When Ca6P3N (R-3) is calculated with r2SCAN+rVV10, the mean force-constant self-term for Ca is 93 N/m, the mean force-constant self-term for P is 103 N/m and the mean force-constant self-term for N is 104 N/m.